DFT results

r²SCAN run on orthorhombic RbCoPu2S4 [Cmcm, no. 63] finished: energy above the convex hull = 13 meV atom⁻¹, cohesive energy (E_coh) = 4.68 eV atom⁻¹, density of states at the Fermi energy = 0.26 per eV per atom, bare electronic specific heat coefficient γ = 4.88 mJ/(mol K²), crystallographic density D_x = 6.46 g/cm^3, E_form (SOC) = -1.686 eV atom⁻¹